{"compound": "a-Te₀.₇₉Si₀.₁₁Ge₀.₁", "method": "r²SCAN+D3", "remark": "a learned potential made the glass", "E_form [eV per atom]": 0.066}
{"compound": "Pd3CuSb", "space_group": "P21/m", "method": "r2SCAN meta-GGA", "Sb quadrupolar coupling constant CQ (absolute value) [MHz]": 147, "highest NQR transition frequency for Sb [MHz]": 43.9}
{"compound": "O6 Te1 Tl6", "space_group": "No. 148", "method": "r²SCAN+U", "net magnetic moment μ [μB/atom]": 0.00}
{"compound": "As1 Ge2 Hg2 P3", "space_group": "No. 5", "system": "V(Hg), in the growth environment that most promotes this defect", "method": "r²SCAN with HSE06 band edges", "remark": "further charges may be stable", "formation energy with the Fermi level at midgap [eV]": 1.45}
{"compound": "4H-SiC–amorphous Ta₀.₇La₀.₃O₁.₈₉N₀.₂₁ interface", "method": "r²SCAN with hybrid band edges", "remark": "a learned potential made the glass; this method failed a lab check: barrier for electrons", "conduction-band offset ΔEc (Ta₀.₇La₀.₃O₁.₈₉N₀.₂₁ relative to 4H-SiC) [eV]": 0.0910}
{"compound": "R-3m GeSb₂Te₄ (0001)/Fm-3m LaP (100) stack", "method": "r²SCAN+rVV10", "interface separation energy [J m-2]": 0.49, "closest atomic contact across the interface [Å]": 3.32, "interfacial dipole shift [eV]": 0.46}
{"compound": "(112)-oriented As2 Ni1 Rh1 Yb1 surface", "space_group": "No. 129", "method": "RPBE", "adsorption energy of intact CO₂ (RPBE) [eV]": -0.43}
{"compound": "Be2 P4 Si1 Sn1", "space_group": "No. 82", "system": "T = 600 K", "method": "r2SCAN meta-GGA", "median free path of the heat carriers [nm]": 190, "median velocity of the phonons responsible for heat conduction [km s⁻¹]": 3.6, "median phonon lifetime (heat-carrying modes) [ps]": 45}
{"compound": "a-O-In-Ga-Zn (14.3 at.% In, 14.3 at.% Ga and 14.3 at.% Zn, balance O)", "system": "N(O), site-averaged", "method": "r2SCAN meta-GGA", "remark": "the same calculation in HSE06 failed its lab check; a learned potential made the glass", "ε(+/0) − Ev [eV]": 0.72, "ε(0/-) − Ev [eV]": 0.91, "ε(+/-) − Ev [eV]": 0.82}
{"compound": "hcp Au", "space_group": "P63/mmc", "system": "+0.5% uniaxial strain along [11-20]", "method": "HSE12s", "mean density of states in a window of roughly ±0.2 eV centred on EF [states/eV per atom]": 0.256, "average Fermi velocity [10⁵ m/s]": 14.62}
{"compound": "C₁₂H₁₆I₃KMnO₁₅", "space_group": "No. 1", "method": "HSE06 hybrid DFT", "highest Mn on-site moment magnitude within atom-centered spheres [Bohr magnetons]": 4.29}
{"compound": "Ca1 Se4 Y3", "space_group": "No. 65", "method": "r2SCAN meta-GGA", "density of states at the Fermi level [per eV per atom]": 0.43}
{"compound": "Cd1 Hg1 S2", "space_group": "No. 5", "method": "HSE06+D3(BJ)", "highest Γ-point phonon frequency of the simulation cell [cm-1]": 340.9}
{"compound": "Al24 Ca15 Cd1 O52", "space_group": "No. 160", "method": "r2SCAN meta-GGA", "V/N [Å³ per atom]": 14.8}
{"compound": "Eu1 Mo2 O8 Tl1", "space_group": "No. 60", "method": "r2SCAN meta-GGA", "minimum molybdenum–oxygen bond distance d_min [Å]": 1.73, "minimum europium–oxygen bond distance d_min [Å]": 2.34, "minimum thallium–oxygen bond distance d_min [Å]": 2.78}
{"compound": "As1 Ta1 Y1", "space_group": "No. 139", "system": "(001) in-plane biaxial strain of +2.25%", "method": "optB88-vdW", "V/N [Å³ per atom]": 21.1}
{"compound": "Cs2 H6 K1 Lu1", "space_group": "No. 225", "method": "r2SCAN meta-GGA", "V/N [Å³ per atom]": 21.4}
{"compound": "In5 Se8", "space_group": "No. 216", "method": "HSE06 hybrid DFT", "calculated energy gap for one spin direction [eV]": 0.92}
{"compound": "K2 O2 Pd1", "space_group": "No. 71", "method": "r2SCAN meta-GGA", "B0 [GPa]": 64}
{"compound": "Ba₂AlTaO₆ (barium aluminum tantalate)", "space_group": "No. 225", "system": "at p = 2 GPa", "method": "DFT-LDA", "minimum optical phonon frequency ω_min at the Γ point (imaginary modes negative) [cm-1]": 143.2, "⟨ε∞⟩": 4.706, "orientationally averaged refractive index in the long-wavelength limit": 2.169, "extraordinary minus ordinary refractive index": 0.000}
{"compound": "Be2 K2 Na4 O5", "space_group": "No. 136", "system": "K(Na), defect at 4d (0, 0.5, 0.25), synthesis conditions under which it forms most readily", "method": "r²SCAN with HSE06 band edges", "formation energy (charge 0, Fermi level at VBM) [eV]": 0.26}
{"compound": "Co1 Cr1 Pt1 V1", "space_group": "No. 47", "method": "r2SCAN meta-GGA", "logarithmic derivative of the magnetic moment with respect to volume": 2.25, "bulk modulus of elasticity [GPa]": 136}
{"compound": "(110)-oriented Ag3 Al2 In1 Se6 surface", "space_group": "No. 82", "system": "3 Se termination above Ag₃In₂Al, from the bulk band edges", "method": "r²SCAN+rVV10", "surface electron affinity [eV]": 4.64}
{"compound": "Ca1 Cd2 F9 K3", "space_group": "No. 164", "method": "r2SCAN meta-GGA", "m* of holes parallel to the (001) plane [mₑ]": 2.2, "mh* along c [mₑ]": 2.6}